CsPbBrI₂ perovskite (P4/mmm) was studied in DFT-PBEsol, where its unit-cell volume equals 230.1 Å³, its number of atoms in the cell equals 5 and its volume per atom equals 46.02 Å³. Within EAM (force field), Mg₄Pd₃Cu (C2/m) is found to have a unit cell volume (16 atoms) of 285.0 Å³ and a volume per atom of 17.81 Å³. Within WC, cubic CaTiO3 (Pm-3m) is found to have a volume of the unit cell of 56.81 Å³, a number of atoms in the cell of 5 and a volume per atom of 11.36 Å³. Within DFT-r2SCAN, Pb₃ZnTe₄ (C2/m) is found to have a unit-cell volume of 509.7 Å³ and a number of formula units Z of 2.